{"formula": "zircon-type ScAsO4", "sg": "I41/amd", "xc": "r²SCAN", "remark": "without LO-TO splitting", "ω_max(Γ) [cm⁻¹]": 912}
{"formula": "monoclinic NaTh₂(AsO₄)₃", "sg": "Cc", "case": "neutral vacant O site, O-rich regime", "xc": "r²SCAN", "formation energy E_f [eV]": 2.23}
{"formula": "orthorhombic Y₂CoRuAl", "sg": "Imm2", "xc": "r²SCAN", "remark": "metallic, and in good metals electrons carry most of the heat", "K/G": 2.57, "v_l [km/s]": 4.80, "transverse acoustic velocity [km/s]": 2.43, "average elastic wave velocity v_m [km/s]": 2.72, "Debye characteristic temperature [K]": 301, "minimum lattice thermal conductivity κ_min [W/(m·K)]": 0.74}
{"formula": "BaO (100)/LiAlSi (100) interface", "xc": "r2SCAN+rVV10", "work of separation W_sep [J/m²]": 1.36, "minimum distance across the interface d_min [Å]": 1.81, "interface dipole barrier [eV]": -2.89}
{"formula": "orthorhombic K₂Ag₂ZrSe₄", "sg": "C222", "xc": "r2SCAN+rVV10", "shear modulus μ [GPa]": 10.0, "Young's modulus of elasticity [GPa]": 26.6, "Poisson's ratio σ": 0.33, "calculated density [g/cm3]": 4.57, "incompressibility K [GPa]": 26.5, "universal anisotropy": 2.6}
{"formula": "tetragonal Zr₂Ni₂Pd", "sg": "P4/mbm", "xc": "r²SCAN", "average QTAIM atomic volume of Zr [Å³]": 13.5, "average QTAIM atomic volume of Ni [Å³]": 15.8, "average QTAIM atomic volume of Pd [Å³]": 20.9}
{"formula": "trigonal TlHgIrF₆", "sg": "P3̄1c", "xc": "HSE", "theoretical direct band gap [eV]": 2.54, "theoretical E_g (with SOC) [eV]": 1.96, "theoretical smallest direct gap including spin–orbit coupling (SOC) [eV]": 2.14}
{"formula": "trigonal Ba₃CoSn₂O₉", "sg": "P3̄m1", "xc": "r2SCAN+U shifted to the HSE06 gap", "n(E ⊥ c) at 589 nm": 2.86, "refractive index at 589 nm for light polarized along c": 2.65}